Computed values

compound & space group & theory & reflectance (λ = 450 nm) [%] & reflectance (λ = 550 nm) [%] & reflectance (λ = 633 nm) [%] & reflectance (λ = 650 nm) [%] \\
\hline
Sr2RuGaN & P4/mmm, #123 & DFT-r2SCAN & 64 & 68 & 66 & 66 \\
CaNiP2 & I-4m2, #119 & DFT-r2SCAN & 32 & 28 & 42 & 45 \\
SrAg8In3 & R3m, #160 & DFT-r2SCAN & 68 & 74 & 75 & 74 \\
Sr2Pt4InGe3 & P-4m2 & DFT-r2SCAN & 51 & 61 & 62 & 61 \\
ZrCu4Ag & F-43m, #216 & DFT-r2SCAN & 53 & 62 & 59 & 59 \\
Ti3VGa2 & P-3m1, #164 & DFT-r2SCAN & 54 & 54 & 54 & 54 \\
FeCo3 & I4/mmm, #139 & DFT-r2SCAN & 56 & 64 & 63 & 63 \\
NbCrCo & Imma, #74 & DFT-r2SCAN & 60 & 62 & 62 & 61 \\
Ba2Ga2As2P & C2/m, #12 & r2SCAN+rVV10 & 39 & 35 & 39 & 39 \\
Pt3Ge & Imma & DFT-r2SCAN & 58 & 61 & 60 & 60 \\
Ca3Ir2Ga4 & C2/m, #12 & DFT-r2SCAN & 49 & 47 & 47 & 48 \\
Cu6MgS6 & R-3m, #166 & DFT-r2SCAN & 23 & 18 & 15 & 13 \\
Ba2ZnSn3 & Pmm2, #25 & DFT-r2SCAN & 41 & 47 & 44 & 43 \\
In3Ga4Sn2 & P-1, #2 & DFT-r2SCAN & 82 & 80 & 81 & 81 \\
PtAu2Zn4 & Cmmm, #65 & DFT-r2SCAN & 53 & 74 & 75 & 75 \\
LaPdIn2 & Cmcm & DFT-r2SCAN & 53 & 56 & 57 & 56 \\